chalcopyrite GaCuS$_2$ / r2SCAN with spin–orbit coupling / undoped conductivity σ divided by scattering time τ at 900 K 0.0028 ×10¹⁸ per Ω m s
GaCaGe (P6$_3$/mmc), conduction-band electrons / HSE06 with spin–orbit coupling / Seebeck coefficient (1e+18 cm⁻³ doping, 300 K) -16 uV/K / Seebeck coefficient (1e+19 cm⁻³ doping, 300 K) -16 uV/K / Seebeck coefficient (1e+20 cm⁻³ doping, 300 K) -16 uV/K / Seebeck coefficient (1e+21 cm⁻³ doping, 300 K) -21 uV/K
Mo$_3$Ti$_3$Ge$_2$Si (P$\bar{6}$2m), uniaxially strained by +2% along [0001], zero transverse strain / DFT-LDA / computed band-gap energy 0.00 eV
CsMnSe$_2$O$_8$ (C2/m) / r2SCAN meta-GGA / effective mass of holes in the b direction 3.3 m_e
ScLaSi (I4/mmm) / r2SCAN meta-GGA / maximum on-site magnetic moment 0.25 μ_B / net magnetization 0.15 T / unsigned degree of spin polarisation at E$_F$ 61 % / energy of the lowest non-ferromagnetic order relative to the ferromagnetic state 7 meV per magnetic atom
pyrite-type MgSe$_2$ (Pa$\bar{3}$), nitrogen at the selenium position (N$_{Se}$) / r2SCAN with HSE06 band edges (remark: further charges may be stable) / zero-phonon line for electron capture in charge state 0 1.94 eV / Franck-Condon shift d$_{FC}$ for capture of an electron by a center of charge 0 0.46 eV / average phonon energy for electron capture in charge state 0 48 meV / lower bound on the Huang–Rhys factor S for electron capture in charge state 0 9.6 / classical barrier for electron capture by multiphonon emission at a center of charge 0 1.18 eV / peak emission energy E$_{em}$ for electron capture at charge 0 (if radiative) 1.48 eV
Au$_2$MgBa$_6$ (Immm) / r2SCAN meta-GGA / number of interstitial electrons per formula unit 0.24
Sr5P4 (Cmce) / HSE06 with spin–orbit coupling / undoped conductivity σ divided by scattering time τ at 900 K 0.0017 ×10¹⁸ per Ω m s
Al6Ge5 (R-3c), As on Ge's site, site 12c at 0 0 0.14, in the growth that favours it most / r2SCAN with HSE06 band edges / formation energy (E$_F$ = E$_g$/2) 0.70 eV
Th3P4-type La$_3$Te$_4$ / DFT (PBEsol) / total magnetic moment per atom 0.00 μB/atom
LaYPd5Ga2 (P4/mmm) / r2SCAN meta-GGA / shear elastic modulus 34.9 GPa / Young's modulus E 95.0 GPa / Poisson coefficient 0.36 / ρ 8.97 g/cm³ / bulk modulus −V(∂P/∂V) 113 GPa / Ranganathan–Ostoja-Starzewski anisotropy index 0.30
BaSe$_2$ (C2/c), holes in the valence band / HSE06 with spin–orbit coupling / Seebeck coefficient (1e+18 cm⁻³ doping, 900 K) 748 uV/K / Seebeck coefficient (1e+19 cm⁻³ doping, 900 K) 554 uV/K / Seebeck coefficient (1e+20 cm⁻³ doping, 900 K) 356 uV/K / Seebeck coefficient (1e+21 cm⁻³ doping, 900 K) 162 uV/K
alpha-CsCl / revPBE / elastic stiffness constant C$_{33}$ 27.1 GPa / elastic stiffness constant C$_{44}$ 1.7 GPa / elastic stiffness constant C$_{66}$ 1.7 GPa [experiment: C44 = 8 GPa (single crystal, 293 K, ultrasonic)]
AcBiAs2 (Pm) / r2SCAN with spin–orbit coupling / E$_g$ (r2SCAN+SOC) 0.00 eV
C$_6$H$_3$ClF$_3$NO (P2$_1$/c) / r2SCAN+rVV10 / electron effective mass 29.00 m_e
KGaBiH (P3m1) / r2SCAN+rVV10 shifted to the HSE06 gap / computed absorption edge offset above E$_g$ 0.02 eV / photon energy at which the direct absorption coefficient reaches 10 μm⁻¹ 1.21 eV / 589 nm absorption coefficient due to k-conserving transitions 13 per μm / ideal solar conversion efficiency of a 0.5 micron thick PV cell without phonon-assisted absorption 11.9 %